Calculated properties

[r2SCAN meta-GGA] monoclinic TiTa2Nb6 in C2/m: ε1 at 633 nm = -4.5, dielectric loss factor ε″ at 633 nm wavelength = 14
[a fit to the RPA's screening (on r2SCAN's bands)] Y2CF2 in P-3m1: screening parameter μ = 1.36 Å⁻¹
[HSE06 hybrid DFT] BaCa2Ge3O9 in P-1, (010) surface, ending in O over O, Ba, Ge and O, from the bulk band edges: E_vac − E_VBM = 7.59 eV
[WC] trigonal MgPd3Cu2 in P-3m1 (remark: doubtful: it includes the strain energy of another functional's geometry): ΔEf = -0.37 eV/atom
[r2SCAN meta-GGA] rhombohedral CaMg2Cu2Si2 in R-3m: ε1 at 633 nm = 8.9, dielectric loss factor ε″ at 633 nm wavelength = 13
[r2SCAN+rVV10] monoclinic stannous phosphite in Cc: B/G = 1.10, longitudinal acoustic velocity = 3.52 km s⁻¹, transverse acoustic velocity = 2.25 km s⁻¹, mean acoustic wave velocity = 2.48 km s⁻¹, TD = 306 K, minimum phonon thermal conductivity = 0.77 W/m·K
[PET-OMat-S (machine-learned potential)] ZnNi2AuN in P4/mmm: lowest optical phonon frequency at Γ (imaginary shown as negative) = 82.35 cm⁻¹
[r2SCAN meta-GGA] tetragonal Cr2Rh3Cu in P4/mmm: elastic stiffness constant C11 = 340 GPa, elastic stiffness constant C12 = 84.1 GPa, elastic stiffness constant C13 = 167 GPa, elastic stiffness constant C33 = 248 GPa, elastic stiffness constant C44 = 136 GPa, elastic stiffness constant C66 = 70.3 GPa